Computed values

AlRhS3 (space group R-3)
functional: r2SCAN+rVV10
M_tot per f.u.: 0.00 μB

TaRhSn (space group P6_3/mmc)
functional: r2SCAN
magnetic moment: 0.00 μB/formula unit

YRhH4 (space group Cmcm)
functional: r2SCAN
net moment: 0.00 μB/formula unit

SrZnPF (space group P4/nmm)
functional: r2SCAN+rVV10
net magnetic moment: 0.00 μB per formula unit